DFT results

r²SCAN+rVV10 gives CaLi₂GeO₄ (I4̄2m, No. 121) a magnetic moment per formula unit of 0.00 μB. PW91 gives CdMn2ZnTe4 (R3m) (remark: another spin order may be lower) a magnetic moment per formula unit of 10.0 μB. r²SCAN+rVV10 predicts that the indium aluminum selenide InAlSe₂ (I4/mcm, No. 140) has a magnetic moment per formula unit of 0.00 μB. r2SCAN gives Ti₃MnZnMgO₈ (R3m, No. 160) a magnetic moment per formula unit of 3.00 μB. r²SCAN+rVV10 gives MnZn2Ga2P4 (Pbcm) a magnetic moment per formula unit of 0.00 μB. PBEsol predicts that the neodymium chromium boride NdCrB₄ (Pbam, No. 55) (remark: 4f moments left out) has a magnetic moment per formula unit of 0.00 μB. r²SCAN+rVV10 gives the Nb-Au compound NbAu₃ (P4/mmm, No. 123) a magnetic moment per formula unit of 0.00 μB. r2SCAN predicts that the copper cobalt oxide Cu₃Co₃O₈ (Pmm2, No. 25) has a magnetic moment per formula unit of 1.09 μB. r2SCAN gives the silver vanadium oxide Ag₃VO₄ (P4̄3n, No. 218) a magnetic moment per formula unit of 0.00 μB. HSE06 gives the zinc iron oxide Zn₂FeO₃ (Cmc2₁, No. 36) a magnetic moment per formula unit of 0.00 μB. r²SCAN+U predicts that the lanthanum nickel indium oxide La₂NiInO₆ (P1̄, No. 2) has a magnetic moment per formula unit of 1.0 μB. MS-B86bl predicts that the Co-Ni compound CoNi₄ (I4/m, No. 87) has a magnetic moment per formula unit of 4.57 μB. r²SCAN+U gives CrLaSbO₆ (C2/c, No. 15) a magnetic moment per formula unit of 0.00 μB. r2SCAN gives the technetium manganese phosphide TcMnP₂ (Pmn2₁, No. 31) a magnetic moment per formula unit of 2.3 μB. B3LYP predicts that Cu2GaAlSe2S2 (C2) has a magnetic moment per formula unit of 0.00 μB. r²SCAN+rVV10 gives NaGaSe2 (I-4m2) a magnetic moment per formula unit of 0.00 μB.